DFT results

| formula | space group | method | result |
|---|---|---|---|
| WRe2V3P6 | P-31m | DFT-r2SCAN | unit cell volume (Z = 1) 163.2 Å³ |
| Sr3Ce2HfN6 | C2/m | DFT-r2SCAN | unit cell volume 386.9 Å³; number of atoms in the cell 24 |
| LiKS | P4/nmm | DFT-r2SCAN | unit cell volume 129.2 Å³; number of formula units Z 2 |
| rock-salt TaC | Fm-3m | DFT-PBE | cell volume (Z = 4) 89.76 Å³; volume per atom 11.22 Å³ |
| GaRb4Br5 | I4 | DFT-HSE06 | volume of the conventional unit cell 814.0 Å³; number of formula units Z 2 |
| Y4PSb3 | Cmmm | PET-OMAD-S (machine-learned potential) | volume of the conventional unit cell (16 atoms) 429.4 Å³ |
| Ag2ZnBr4 | I-4 | optB88-vdW | volume of the unit cell 410.4 Å³; number of formula units Z 2 |
| Pd3Pt2 | I4/mmm | DFT-PBEsol | unit-cell volume (Z = 2) 147.0 Å³ |
| Ga2ScAlO6 | P4/mmm | MACE-MPA-0 (machine-learned potential) | volume of the unit cell (10 atoms) 120.8 Å³ |
| La3Ru2Cu4 | C2/m | optB88-vdW | volume of the conventional unit cell (18 atoms) 384.9 Å³ |
| Sn5Ag9 | P3m1 | DFT-PBEsol | unit cell volume (Z = 1) 281.9 Å³; volume per atom 20.13 Å³ |
| NbCaB4 | P6/mmm | DFT-PBEsol | unit cell volume (Z = 1) 61.50 Å³ |
| GaOsNbMg | F-43m | DFT-PBEsol | volume of the unit cell 243.4 Å³; number of formula units Z 4 |
| Al2CrMnB2 | C2/m | DFT-PBEsol | unit cell volume (Z = 4) 266.2 Å³ |
| Ti3GaN | P4/mbm | DFT-r2SCAN | conventional cell volume 136.7 Å³; number of formula units Z 2; volume per atom 13.67 Å³ |
| BaLi4Sb2 | R-3m | DFT-PBEsol | unit cell volume (hexagonal axes, Z = 3) 506.1 Å³; volume per atom 24.10 Å³ |